DFT results

We ran DFT (r2SCAN) on Sc₃CoAl₃Sn₂ (P-62m) and found that its ratio of absorption cross-section to particle volume for a small sphere suspended in water at wavelengths of 400 to 700 nm is 11 μm²/μm³ and its ratio of absorption cross-section to particle volume for a small sphere suspended in water at wavelengths of 700 to 1350 nm is 3.9 μm²/μm³.
We ran r²SCAN+rVV10 on Ag₂Al₂TeSe₃ (C2) (at 300 K) and found that its lattice component of thermal conductivity (κ_l) is 0.71 W/mK, its isotopically pure lattice thermal conductivity is 0.71 W/mK, its polycrystalline lattice thermal conductivity (100 nm grain size) is 0.60 W/mK, its lattice thermal diffusivity is 0.47 mm²/s, its ρc_v is 1.50 MJ/(m³ K) and its anharmonic phonon linewidth as a percentage of phonon frequency (weighted by heat capacity) is 4.7.